r2SCAN meta-GGA gives IrLaO3 (#62) (calculated at 600 K) a κL,a of 3.7 W/m-K, a lattice contribution to the b-axis thermal conductivity of 3.0 W/m-K and a phonon thermal conductivity parallel to c of 3.1 W/m-K.
r2SCAN meta-GGA predicts that ZrTaAlC (P63mc) has an average volume per atom of 15.6 Å3/atom.
r2SCAN meta-GGA gives a-Al75Y13.3Ni11.7 (remark: a learned potential made the glass; this method failed its lab check) a total thermal conductivity λ at T = 100 K of 2.57 W/m-K, a total thermal conductivity λ at T = 150 K of 3.72 W/m-K, a total thermal conductivity λ at T = 200 K of 4.80 W/m-K, a total thermal conductivity λ at T = 250 K of 5.84 W/m-K, a total thermal conductivity λ at T = 400 K of 8.91 W/m-K and a total thermal conductivity λ at T = 500 K of 11.0 W/m-K.
MACE-MPA-0 (machine-learned potential) gives Cu4CoTi (#216) a Hill shear modulus of 50.54 GPa, a Young's modulus E in the Hill approximation of 136.2 GPa, a stiffness matrix element C11 of 234.3 GPa, a stiffness matrix element C12 of 106.0 GPa, a stiffness matrix element C44 of 43.07 GPa and a Poisson's ratio νH in the Hill approximation of 0.347.